DFT results

* monoclinic AcCs5O4 [C2/m]: DFT-HSE06 computed band gap E_g 2.23 eV
* lautite (CuAsS) [Pnma]: DFT-r2SCAN elastic tensor component C44 43.9 GPa, elastic tensor component C55 51.2 GPa, elastic tensor component C66 20.1 GPa
* monoclinic In2K2MnO6 [C2/m]: r²SCAN+U average Bader charge of K 0.85 e, average Bader charge of Mn 1.99 e, average Bader charge of In 1.89 e, average Bader charge of O -1.25 e
* orthorhombic MnO7SbY2 [Imma]: r²SCAN+U N_v at room temperature 1.2e+20 cm^-3, E(VB) − E(VB−1) in the spin channel of the valence-band maximum 0.31 eV, absolute energy difference between the majority- and minority-spin VBMs 1.77 eV
* triclinic Cl2CoO3Sb2 [P-1]: r²SCAN+U+rVV10 convex hull distance ΔE_hull 0.0 meV per atom, volumetric mass density 4.66 g/cm3, heat of formation with spin-orbit effects included -1.344 eV atom⁻¹
* hexagonal InRhY [P-62m]: DFT-r2SCAN average Bader charge of Y 1.66 e, average Bader charge of Rh -1.56 e, average Bader charge of In -0.11 e
* CaFeRhAs2 [I-4m2]: DFT-r2SCAN largest local spin moment inside an integration sphere 2.62 Bohr magnetons
* monoclinic As2CrCsO7 [P21/c]: r²SCAN+U magnetization M 0.00 μ_B/atom